Al₃RhSc₃Si₂ in P6̄2m
functional: MACE-MPA-0 (machine-learned potential)
unit cell volume: 153.3 Å³
number of formula units Z: 1

InCdHg₄Sr₂ in R3̄m
functional: PET-OMAD-S (machine-learned potential)
unit cell volume (hexagonal axes): 605.9 Å³
number of atoms in the cell: 24

Fe₂TiScC in P4/mmm
functional: DFT-LDA
unit cell volume: 58.33 Å³
number of formula units Z: 1

In₃SbAs₂ in P3m1
functional: DFT (PBEsol)
unit cell volume: 181.0 Å³
number of formula units Z: 1

AlTiLaGe₂ in I4̄m2
functional: DFT (PBEsol)
unit cell volume: 197.3 Å³
number of formula units Z: 2

TaNb6Zn in Pm-3
functional: r2SCAN+SOC
unit cell volume: 142.0 Å³
number of atoms in the cell: 8

AlCsF₄ in I4₁/amd
functional: HSE06 hybrid DFT
unit cell volume (24 atoms): 562.8 Å³

Sr2TiNbB8 in Immm
functional: PET-OMat-S (machine-learned potential)
unit cell volume: 266.0 Å³
number of formula units Z: 2

VTaP₂O₁₀ in P4mm
functional: MACE-MPA-0 (machine-learned potential)
unit cell volume: 171.4 Å³
number of atoms in the cell: 14
volume per atom: 12.25 Å³

Y3Zn4Si4 in Immm
functional: r2SCAN meta-GGA
unit cell volume: 402.8 Å³
number of atoms in the cell: 22

ZnNSe₃ in C2/m
functional: PBE+D3(BJ)
unit cell volume (20 atoms): 387.6 Å³
volume per atom: 19.38 Å³

Sr2CoHfO6 in P4/mmm
functional: r2SCAN+U
unit cell volume (Z = 1): 127.1 Å³